KCd(CO3)F in P-6c2, hexagonal was studied in HSE06 hybrid DFT, where its unit cell volume (Z = 2) equals 208.0 Å³.

Within DFT-LDA, PtNi3Ge4 in R3, rhombohedral is found to have a unit cell volume (hexagonal axes) of 323.8 Å³ and a number of atoms in the cell of 24.

Pt in P63/mmc, hexagonal was studied in N12, where its unit cell volume (4 atoms) equals 60.83 Å³.

Within r2SCAN meta-GGA, Ru5NiPt2 in C2/m, monoclinic is found to have a unit cell volume of 218.8 Å³ and a number of formula units Z of 2.

PtNiGe2 in Pmc21 was studied in SevenNet-l3i5 (machine-learned potential), where its unit cell volume (Z = 2) equals 121.6 Å³.

Hg2ZnO3 in P63/mmc, hexagonal was studied in r2SCAN+rVV10, where its unit cell volume equals 149.2 Å³ and its number of atoms in the cell equals 12.

Within CHGNet 0.3.0 (machine-learned potential), NbCrN2 in Pmm2 is found to have a unit cell volume (Z = 1) of 39.29 Å³.

VO2 in I4/m, tetragonal was studied in SevenNet-l3i5 (machine-learned potential) (remark: doubtful: it relaxed to a cell whose proportions differ from the given one's by over 8%), where its unit cell volume equals 303.0 Å³ and its number of atoms in the cell equals 24.

Au2InGa2Sn in R3m, rhombohedral was studied in r2SCAN+rVV10, where its unit cell volume (hexagonal axes, Z = 3) equals 387.4 Å³.

CsPd2Sb in Pmmn, orthorhombic was studied in r2SCAN+rVV10, where its unit cell volume (Z = 2) equals 230.6 Å³.

Within DFT-LDA, WRh3 in Pm-3m is found to have a unit cell volume of 54.79 Å³ and a number of atoms in the cell of 4.

Within r2SCAN meta-GGA, YTa2N4 in Pnma, orthorhombic is found to have a unit cell volume of 328.2 Å³ and a number of atoms in the cell of 28.

BaZrP2 in R-3m was studied in HSE06 hybrid DFT, where its unit cell volume (hexagonal axes) equals 296.6 Å³, its number of formula units Z equals 3 and its volume per atom equals 24.72 Å³.

FeTi2O2(PO4)2 in P21/c, monoclinic was studied in r2SCAN+U, where its unit cell volume (Z = 2) equals 350.1 Å³.

BaCaAlF7 in P-421m, tetragonal was studied in r2SCAN meta-GGA, where its unit cell volume (20 atoms) equals 298.6 Å³.

YTe in P-6m2, hexagonal was studied in r2SCAN+rVV10, where its unit cell volume equals 58.58 Å³, its number of atoms in the cell equals 2 and its volume per atom equals 29.29 Å³.

Within r2SCAN+rVV10, CsRbPtC2 in P3m1 is found to have a unit cell volume of 136.0 Å³, a number of atoms in the cell of 5 and a volume per atom of 27.19 Å³.

cubic double perovskite Sr2CrTaO6 was studied in HSE06 hybrid DFT, where its unit cell volume (Z = 4) equals 489.2 Å³ and its volume per atom equals 12.23 Å³.

La4Ir3RhAu2 in Cm, monoclinic was studied in DFT (PBEsol), where its unit cell volume (20 atoms) equals 452.8 Å³ and its volume per atom equals 22.64 Å³.

La2O2Se in P-3m1 was studied in DFT (PBEsol), where its unit cell volume (5 atoms) equals 100.5 Å³.

Within DFT (PBE), La2Ag4ZnGa in R-3m is found to have a unit cell volume (hexagonal axes) of 549.2 Å³ and a number of formula units Z of 3.

Within r2SCAN meta-GGA, NbCuGa in Amm2, orthorhombic is found to have a unit cell volume (24 atoms) of 344.6 Å³ and a volume per atom of 14.36 Å³.

Rb2Ca2PAs in P4mm, tetragonal was studied in PET-OMat-S (machine-learned potential), where its unit cell volume equals 207.9 Å³ and its number of atoms in the cell equals 6.

Si8C7Ge in P3m1, trigonal was studied in rev-vdW-DF2, where its unit cell volume (Z = 1) equals 190.8 Å³.

Within PET-OMat-S (machine-learned potential), TlPbI3 in R-3, rhombohedral is found to have a unit cell volume (hexagonal axes) of 1459 Å³, a number of atoms in the cell of 30 and a volume per atom of 48.63 Å³.

Within DFT (PBE), delafossite CuInO2 is found to have a unit cell volume (hexagonal axes) of 169.6 Å³ and a number of atoms in the cell of 12.

TaGe in F-43m, cubic was studied in DFT (PBEsol), where its unit cell volume (Z = 4) equals 194.0 Å³ and its volume per atom equals 24.25 Å³.

Within PET-MAD-S 1.6 (machine-learned potential), SnSi3 in Fmm2, orthorhombic is found to have a unit cell volume of 396.2 Å³ and a number of atoms in the cell of 16.

SbSeBr in R3m was studied in DFT-LDA, where its unit cell volume (hexagonal axes, Z = 3) equals 255.2 Å³ and its volume per atom equals 28.35 Å³.

Sc3RuCoGa4 in P-6, hexagonal was studied in DFT (PBEsol), where its unit cell volume equals 143.7 Å³, its number of formula units Z equals 1 and its volume per atom equals 15.97 Å³.

CaTaO3 in P4/mbm was studied in N12, where its unit cell volume equals 120.6 Å³ and its number of atoms in the cell equals 10.

Within PBE+D3, GaAlP2 in P3m1, trigonal is found to have a unit cell volume (4 atoms) of 82.14 Å³ and a volume per atom of 20.53 Å³.